[DFT-r2SCAN] double perovskite La2ZnRhO6: average phonon frequency of the La atoms = 123 1/cm, average phonon frequency of the Zn atoms = 181 1/cm, average phonon frequency of the Rh atoms = 254 1/cm, average phonon frequency of the O atoms = 377 1/cm
[r2SCAN+rVV10] K4La3NpSe8 [R-3m]: average phonon frequency of the K atoms = 119 1/cm, average phonon frequency of the La atoms = 110 1/cm, average phonon frequency of the Np atoms = 82 1/cm, average phonon frequency of the Se atoms = 122 1/cm
[r2SCAN+rVV10] MnTa2S6 [C2/m]: average phonon frequency of the Mn atoms = 206 1/cm, average phonon frequency of the Ta atoms = 140 1/cm, average phonon frequency of the S atoms = 284 1/cm
[r2SCAN+U+rVV10] NiMn2O8 [P-3]: average phonon frequency of the Ni atoms = 221 1/cm, average phonon frequency of the Mn atoms = 447 1/cm, average phonon frequency of the O atoms = 453 1/cm
[r2SCAN+rVV10] MgSn4Te5 [R-3m]: ⟨ωph⟩ = 88 1/cm, ΘD from the first moment of the phonon DOS = 168 K, width of the widest forbidden frequency range between phonon bands = 0 1/cm, ZPE = 16.3 meV atom⁻¹, constant-volume specific heat capacity at 298 K = 0.216 J/(g K)
[DFT-r2SCAN] TiSn3O8 [Immm]: average phonon frequency of the Ti atoms = 289 1/cm, average phonon frequency of the Sn atoms = 211 1/cm, average phonon frequency of the O atoms = 460 1/cm
[DFT-r2SCAN] Ba3Pt2O9 [R-3c]: average phonon frequency of the Ba atoms = 90 1/cm, average phonon frequency of the Pt atoms = 187 1/cm, average phonon frequency of the O atoms = 379 1/cm
[r2SCAN+rVV10] Ca(H2SO4)2(HSO4)2 [P-1]: average phonon frequency of the Ca atoms = 224 1/cm, average phonon frequency of the H atoms = 1597 1/cm, average phonon frequency of the S atoms = 676 1/cm, average phonon frequency of the O atoms = 508 1/cm
[r2SCAN+rVV10] NaAg3HfSe4 [P-43m]: average phonon frequency of the Na atoms = 136 1/cm, average phonon frequency of the Ag atoms = 81 1/cm, average phonon frequency of the Hf atoms = 136 1/cm, average phonon frequency of the Se atoms = 148 1/cm
[r2SCAN+rVV10] Cd2Sn2Sb3P [C2]: ⟨ωph⟩ = 134 1/cm, ΘD from the first moment of the phonon DOS = 257 K, width of the widest forbidden frequency range between phonon bands = 87 1/cm, ZPE = 24.9 meV atom⁻¹, constant-volume specific heat capacity at 298 K = 0.222 J/(g K)
[r2SCAN+rVV10] Cs2NbI2Br4 [I4/mmm]: average phonon frequency of the Cs atoms = 48 1/cm, average phonon frequency of the Nb atoms = 161 1/cm, average phonon frequency of the I atoms = 78 1/cm, average phonon frequency of the Br atoms = 96 1/cm
[r2SCAN+U+rVV10] W2OF8 [P1]: average phonon frequency of the W atoms = 182 1/cm, average phonon frequency of the O atoms = 473 1/cm, average phonon frequency of the F atoms = 330 1/cm
[DFT-r2SCAN] Ca3Cu2Zn2As4 [P-3m1]: ⟨ωph⟩ = 153 1/cm, ΘD from the first moment of the phonon DOS = 294 K, width of the widest forbidden frequency range between phonon bands = 0 1/cm, ZPE = 28.5 meV atom⁻¹, constant-volume specific heat capacity at 298 K = 0.385 J/(g K)
[r2SCAN+rVV10] CsNaPH [P3m1]: average phonon frequency of the Cs atoms = 54 1/cm, average phonon frequency of the Na atoms = 145 1/cm, average phonon frequency of the P atoms = 166 1/cm, average phonon frequency of the H atoms = 993 1/cm
[DFT-r2SCAN] Sr2Sn3O8 [P63mc]: average phonon frequency of the Sr atoms = 148 1/cm, average phonon frequency of the Sn atoms = 202 1/cm, average phonon frequency of the O atoms = 425 1/cm
[r2SCAN+rVV10] β-titanium phosphate dihydrogen phosphate: average phonon frequency of the Ti atoms = 333 1/cm, average phonon frequency of the H atoms = 1628 1/cm, average phonon frequency of the P atoms = 640 1/cm, average phonon frequency of the O atoms = 509 1/cm